{"formula": "TaW3Mo2N6", "sg": "P3m1", "xc": "PET-OMat-S (machine-learned potential)", "conventional cell volume [Å³]": 124.9, "number of atoms in the cell": 12}
{"formula": "orpiment (As2S3)", "sg": "P2_1/c", "xc": "vdW-DF-cx", "unit-cell volume [Å³]": 440.0, "number of atoms in the cell": 20}
{"formula": "InGaAlSb3", "sg": "P3m1", "xc": "DFT-PBEsol", "conventional cell volume (Z = 1) [Å³]": 184.9, "volume per atom [Å³]": 30.82}
{"formula": "ScZn3", "sg": "P6_3/mmc", "xc": "MACE-MPA-0 (machine-learned potential)", "unit cell volume (8 atoms) [Å³]": 132.0}
{"formula": "Al2SnTe", "sg": "I-42d", "xc": "DFT-r2SCAN", "unit cell volume [Å³]": 485.4, "number of atoms in the cell": 16, "volume per atom [Å³]": 30.34}
{"formula": "PtNiGe2", "sg": "Pmn2_1", "xc": "DFT (LDA)", "cell volume V (8 atoms) [Å³]": 115.1}
{"formula": "W2MoPd3Si3", "sg": "I4mm", "xc": "DFT-PBEsol", "unit cell volume [Å³]": 256.4, "number of atoms in the cell": 18}
{"formula": "C10H9NO2", "sg": "P2_1", "xc": "PET-OMAD-S+D3(BJ) (machine-learned potential)", "cell volume V (Z = 2) [Å³]": 409.4}